According to BEEF-vdW, HfFeAl5 (P4/mmm) (at 5 GPa) has a density of states N(E) averaged over approximately EF ± 0.2 eV of 0.391 states/eV per atom.

At the LDA+SOC level, Sc2HfN3 (P-3m1) shows a density of states N(E) averaged over approximately EF ± 0.2 eV of 0.182 states/eV per atom.

According to r2SCAN+D3(BJ), Cu2Al3 (P-3m1) (+0.8% biaxial strain parallel to (10-10)) has a density of states N(E) averaged over approximately EF ± 0.2 eV of 0.223 states/eV per atom.

According to WC, Heusler VRu2Si (at 2.5 GPa) (remark: not the ground state) has a density of states N(E) averaged over approximately EF ± 0.2 eV of 0.801 states/eV per atom, a ⟨vF⟩ of 2.040 10⁵ m/s, a spin polarization P close to the Fermi level of 73.74 % and a maximum local spin moment of 0.784 μB.

At the PBEsol level, TaNb2Co2Mo (Cmmm) shows a density of states N(E) averaged over approximately EF ± 0.2 eV of 0.909 states/eV per atom, a GH of 68.41 GPa, a VRH Young's modulus of 186.6 GPa, a VRH Poisson's ratio of 0.363, a longitudinal wave velocity of the polycrystalline aggregate of 5.383 km/s and a polycrystalline transverse sound velocity of 2.492 km/s.

According to r2SCAN, SrAu4As4 (I4/m) has a density of states N(E) averaged over approximately EF ± 0.2 eV of 0.221 states/eV per atom.

At the r2SCAN level, Ti5MoCo4 (P4/mmm) shows a density of states N(E) averaged over approximately EF ± 0.2 eV of 0.981 states/eV per atom.

According to mBEEF, Ta2IrCo3Ni2 (Cmmm) has a density of states N(E) averaged over approximately EF ± 0.2 eV of 0.284 states/eV per atom, a spin polarization P close to the Fermi level of -75.09 % and a maximum local spin moment of 0.819 μB.

According to LAK, V7Rh (I4/mmm) (-2% biaxial strain parallel to (001)) (remark: doubtful: the average over energy may be far from the value at the Fermi level itself, and can even change the other way) has a density of states N(E) averaged over approximately EF ± 0.2 eV of 0.839 states/eV per atom.

At the OFR2 level, YbWF6 (Fm-3m) shows a density of states N(E) averaged over approximately EF ± 0.2 eV of 1.796 states/eV per atom.

According to HSE06+D3(BJ), Sn2NbSe2Te4 (P3m1) has a density of states N(E) averaged over approximately EF ± 0.2 eV of 0.288 states/eV per atom.

According to r2SCAN, Cu3Rh4Ge2 (P-3m1) has a density of states N(E) averaged over approximately EF ± 0.2 eV of 0.677 states/eV per atom.

At the rev-vdW-DF2 level, MoRuGe(11-20) surface (P-6m2) (film thickness 10.5 Å) shows a density of states N(E) averaged over approximately EF ± 0.2 eV of 0.731 states/eV per atom.

According to WC, Ti6GaSb (Pm-3) has a density of states N(E) averaged over approximately EF ± 0.2 eV of 1.526 states/eV per atom.

At the PBEsol level, HfMoZr2Si4 (Pmmm) shows a density of states N(E) averaged over approximately EF ± 0.2 eV of 0.563 states/eV per atom.

At the LDA level, Pd2Si (palladium silicide) (Fm-3m) shows a density of states N(E) averaged over approximately EF ± 0.2 eV of 0.587 states/eV per atom and a ⟨vF⟩ of 5.578 10⁵ m/s.

At the BEEF-vdW level, BaRuAs (P4/nmm) shows a density of states N(E) averaged over approximately EF ± 0.2 eV of 0.710 states/eV per atom.

According to HSE06, LaAuAs (P63/mmc) (constrained to the LaPdAs lattice) has a density of states N(E) averaged over approximately EF ± 0.2 eV of 0.705 states/eV per atom.

At the mBEEF level, AgAlIn2 (Amm2) shows a density of states N(E) averaged over approximately EF ± 0.2 eV of 0.364 states/eV per atom and a ⟨vF⟩ of 11.13 10⁵ m/s.

At the WC level, HfPtNiZn (F-43m) (+2% biaxial strain in the (111) plane, other dimensions held) shows a density of states N(E) averaged over approximately EF ± 0.2 eV of 0.581 states/eV per atom and a ⟨vF⟩ of 5.138 10⁵ m/s.

At the LDA level, Pb7Sn3 (C2/m) (+1% biaxial strain parallel to (001)) shows a density of states N(E) averaged over approximately EF ± 0.2 eV of 0.481 states/eV per atom.

At the r2SCAN level, BaRu2Ga5 (Immm) (+1% biaxial strain in (001), no Poisson relaxation) shows a density of states N(E) averaged over approximately EF ± 0.2 eV of 0.449 states/eV per atom.

At the HSE06+D3(BJ) level, SbSe (C2/m) shows a density of states N(E) averaged over approximately EF ± 0.2 eV of 0.035 states/eV per atom.

At the mBEEF level, PdAgSn2(11-20) surface (P-3m1) (film thickness 10.4 Å) shows a density of states N(E) averaged over approximately EF ± 0.2 eV of 0.426 states/eV per atom.

At the r2SCAN+SOC level, La2AgIn3(11-20) surface (P3m1) (film thickness 9.8 Å) shows a density of states N(E) averaged over approximately EF ± 0.2 eV of 0.722 states/eV per atom.

At the PBEsol level, CaIn2As (P4/mmm) shows a density of states N(E) averaged over approximately EF ± 0.2 eV of 0.398 states/eV per atom, a ⟨vF⟩ of 7.751 10⁵ m/s, a GH of 14.45 GPa, a VRH Young's modulus of 39.28 GPa, a stiffness matrix element C11 of 74.51 GPa and a stiffness matrix element C12 of 49.80 GPa.

According to r2SCAN, the (001) surface of Ni2SnAs (Pmmn) (6.5 Å film) (remark: doubtful) has a density of states N(E) averaged over approximately EF ± 0.2 eV of 0.648 states/eV per atom.

At the PBEsol level, IrCo3Ni2(11-20) surface (P3m1) (film thickness 7.7 Å) shows a density of states N(E) averaged over approximately EF ± 0.2 eV of 1.365 states/eV per atom, a spin polarization P close to the Fermi level of -56.11 % and a maximum local spin moment of 1.966 μB.

At the PBEsol level, LaRuSi2(010) surface (P21/m) (film thickness 10.2 Å) shows a density of states N(E) averaged over approximately EF ± 0.2 eV of 0.528 states/eV per atom.

According to optB86b-vdW, NaSnTe2 (I4/mcm) has a density of states N(E) averaged over approximately EF ± 0.2 eV of 0.276 states/eV per atom.

According to LDA, stannite copper cobalt tin selenide has a density of states N(E) averaged over approximately EF ± 0.2 eV of 0.604 states/eV per atom, a spin polarization P close to the Fermi level of -62.17 % and a maximum local spin moment of 2.016 μB.

At the M11-L level, ZrTaW2C4 (C2/m) (at 4.5 GPa) shows a density of states N(E) averaged over approximately EF ± 0.2 eV of 0.225 states/eV per atom.